{"formula": "Nb2V2B3", "sg": "No. 12", "xc": "r2SCAN", "mean distance from the B site to its 6 nearest neighbours [Å]": 2.197}